Calculated properties

SrIr2Ga3 [Cmcm]
functional: r2SCAN
elastic constant C44: 67.7 GPa
elastic constant C55: 49.4 GPa
elastic constant C66: 38.9 GPa

KNaLaNbO5 [P4/nmm], substitutional Ba on the K site (Ba_K)
functional: r2SCAN with HSE06 band edges
remark: further charges may be stable
0–0 transition energy for hole capture starting from charge state 0: 4.10 eV
relaxation energy for hole capture in charge state 0: 1.14 eV
avg. phonon energy (h⁺ capture at q = 0): 69 meV
lower-bound Huang-Rhys factor for capture of a hole by the defect with charge 0: 16.5
PL peak position for radiative hole capture by the 0 charge state: 2.96 eV

half-Heusler MnPtSn [F-43m]
functional: r2SCAN + SOC
Mn orbital moment for magnetization along the a axis: 0.010 Bohr magnetons
Pt orbital moment for magnetization along the a axis: 0.011 Bohr magnetons
Sn orbital moment for magnetization along the a axis: -0.003 Bohr magnetons

TiO2 [Pnma], mobile electrons
functional: r2SCAN + SOC
thermopower at 600 K for a doping level of 1e+18 cm⁻³: -756 uV/K
thermopower at 600 K for a doping level of 1e+19 cm⁻³: -557 uV/K
thermopower at 600 K for a doping level of 1e+20 cm⁻³: -360 uV/K
thermopower at 600 K for a doping level of 1e+21 cm⁻³: -170 uV/K

Cs2LuScS4 [P-3m1]
functional: r2SCAN+rVV10
E_above_hull: 4 meV per atom
cohesive energy E_c: 4.90 eV atom⁻¹
theoretical density: 4.84 g/cm^3

Lu6CoBr10 [P-1]
functional: r2SCAN+rVV10
E_above_hull: 7 meV per atom
cohesive energy E_c: 4.45 eV atom⁻¹
theoretical density: 6.54 g/cm^3

MnVF5 [Immm]
functional: r2SCAN+U
antiferromagnetic-to-paramagnetic transition temperature: 26 K
T_MF: 71 K
asymptotic Curie temperature: -26 K
magnon bandwidth W: 21 meV
maximum spin wave speed c_max: 2.8 km/s
slowest spin-wave velocity v_sw: 1.2 km/s

Sr4ZnIn3 [P4/mmm], (110) surface, d_slab = 5.6 Å
functional: PBEsol
remark: doubtful
density of states N(E) averaged over approximately E_F ± 0.2 eV: 0.825 states/eV per atom

CsKAs2 [Amm2]
functional: r2SCAN+rVV10
calculated E_g: 0.00 eV

Se-Si-Te glass (31 at.% Si and 5 at.% Te, balance Se)
functional: r2SCAN+rVV10
remark: a learned potential made the glass
harmonic phonon specific heat at 500 K: 0.364 J/g·K
harmonic phonon specific heat at 600 K: 0.368 J/g·K

LiGaSi2O6 [C2/c], holes
functional: HSE06 + SOC
maximum S²σ/τ at 300 K: 14 ×10¹⁰ W/(m K² s)
maximum S²σ/τ at 600 K: 23 ×10¹⁰ W/(m K² s)
maximum S²σ/τ at 900 K: 27 ×10¹⁰ W/(m K² s)

ordered In0.2Al0.8P [Imm2]
functional: PBEsol
calculated minimum direct energy gap: 1.306 eV